Calculated properties

| Formula | Space group | Case | Functional | Remark | Result |
|---|---|---|---|---|---|
| BaO$_4$Te | P2$_1$/c | - | r2SCAN meta-GGA | - | formation energy -1.98 eV per atom |
| BaO$_6$Ta$_2$ | Pbam | electrons | r2SCAN + SOC | - | Seebeck coefficient (1e+18 cm⁻³ doping, 900 K) -743 μV/K; Seebeck coefficient (1e+19 cm⁻³ doping, 900 K) -545 μV/K; Seebeck coefficient (1e+20 cm⁻³ doping, 900 K) -348 μV/K; Seebeck coefficient (1e+21 cm⁻³ doping, 900 K) -160 μV/K |
| As$_2$AuIn | P2/m | - | HSE06 hybrid DFT | - | computed VBM–CBM gap 0.00 eV |
| CoNi$_5$Pd$_3$Pt | Pm | - | PET-OMat-S (machine-learned potential) | - | lowest ω$_{opt}$(Γ) (< 0 if imaginary) 74.72 cm-1 |
| MoSi$_2$(110)/Ga$_2$Se$_3$(010) | - | - | r2SCAN+rVV10 | - | minimum interfacial distance 2.44 Å; interfacial dipole -0.525 eV |
| HfTiInAl | P4mm | - | r2SCAN meta-GGA | - | G-modulus 63.4 GPa; Young modulus 160 GPa; Poisson's ratio 0.26; ρ 8.15 g/cc; bulk modulus of elasticity 109 GPa; A^U 0.39 |
| Ca2Ni4PtAs3 | P-4m2 | - | r2SCAN meta-GGA | - | CIELAB lightness 78; redness (a*) 2; CIELAB yellow-blue coordinate b* 5; CIE 1976 a,b chroma 5 |
| Au$_6$CrPd$_2$ | C2/m | - | r2SCAN meta-GGA | - | elastic modulus c$_{46}$ -0.7 GPa |
| FInO | Pmmn | - | r2SCAN+rVV10 | - | hole eff. mass (b direction) 0.74 m₀; hole eff. mass (a direction) 3.1 m₀; c-axis hole effective mass 21 m₀ |
| Nb$_2$PtZn | Pmmm | - | r2SCAN meta-GGA | - | DOS at the Fermi level (SOC included) 0.62 per eV per atom; cohesive energy E$_c$ including the spin-orbit interaction 5.24 eV per atom |
| BrCl$_6$K$_2$Re | P1 | - | r2SCAN+rVV10 | - | CBM effective mass 3.10 m₀ |
| BaO | P6$_3$/mmc | (10-10) surface plane | r2SCAN meta-GGA | - | specific surface energy 0.58 J/m^2 |
| Bi$_6$HfO$_{16}$P$_2$ | C2 | - | r2SCAN meta-GGA | - | highest polar LO phonon frequency 1166 cm-1 |
| Ge$_2$Mn$_2$Sc | I4/mmm | - | r2SCAN meta-GGA | - | electric field gradient (EFG) V$_{zz}$ at scandium nuclei -1.19 ×10²¹ V/m²; η of the EFG at Sc 0.40; unsigned quadrupole coupling constant (QCC) of Sc 6.34 MHz; frequency of the uppermost Sc NQR line 1.34 MHz; electric field gradient (EFG) V$_{zz}$ at manganese nuclei 1.49 ×10²¹ V/m²; η of the EFG at Mn 0.34 |
| ordered Ta$_{0.5}$Nb$_{0.5}$W | Immm | - | PET-OMat-S (machine-learned potential) | - | volume per atom 17.1 Å³/atom |
| Fe$_3$SiTi$_2$ | P6$_3$/mmc | - | r2SCAN meta-GGA | - | CIELAB lightness 81; redness (a*) -1; CIELAB yellow-blue coordinate b* 4; CIE 1976 a,b chroma 4 |
| skippenite (Bi$_2$Se$_2$Te) | R-3m | holes | r2SCAN + SOC | The undoped crystal's own electrons and holes change the coefficient by 10 μV/K or more up to 10¹⁹ per cm³ at 300 K, up to 10²⁰ at 600 K and up to 10²⁰ at 900 K, and the second set's often at heavier doping and lower temperature too. Those values, of which some even have their sign reversed, hang on the gap, and on giving electrons and holes the same relaxation time. r2SCAN usually makes a gap too narrow. HSE06 gives these bands a gap of 0.19 eV | (PF/τ)_max (300 K) 13 ×10¹⁰ W/(m K² s); (PF/τ)_max (900 K) 93 ×10¹⁰ W/(m K² s) |
| Er$_2$Fe$_3$Ga | R-3m | - | r2SCAN meta-GGA | - | volume per atom 16.6 Å³/atom |
| AsGa | - | interstitial lithium diffusion, zinc-blende, 1+ charge state | RPA+ on r2SCAN's orbitals | - | migration energy E$_m$ for 3D transport 0.54 eV |
| WSe$_2$/Mo$_{0.25}$W$_{0.75}$Se$_2$ bilayer | - | - | r2SCAN+rVV10 with HSE06 band edges | this method failed a lab check: barrier for holes | valence band offset (Mo$_{0.25}$W$_{0.75}$Se$_2$ relative to WSe$_2$) -0.090 eV |
| NbSe$_2$Te$_2$Zr | C2/m | - | rVV10 | - | DOS within ~0.2 eV of E$_F$ 0.534 states/eV per atom |
| FrCuF4 | P4/mbm | - | HSE06 hybrid DFT | - | computed VBM–CBM gap 3.68 eV |
| Au$_2$BaGe$_2$ | I4/mmm | - | r2SCAN meta-GGA | - | electric field gradient (EFG) V$_{zz}$ at barium nuclei 4.79 ×10²¹ V/m²; η of the EFG at Ba 0.00; unsigned quadrupole coupling constant (QCC) of Ba 27.4 MHz; frequency of the uppermost Ba NQR line 13.7 MHz; electric field gradient (EFG) V$_{zz}$ at germanium nuclei -9.01 ×10²¹ V/m²; η of the EFG at Ge 0.00 |
| Ra$_2$Sb$_2$Zn | Ibam | - | r2SCAN+rVV10 | - | ΔE$_{hull}$ 0.0 meV atom⁻¹; cohesive energy per atom 3.09 eV per atom; ρ 6.66 g/cc; E$_{form}$ (SOC) -0.970 eV per atom |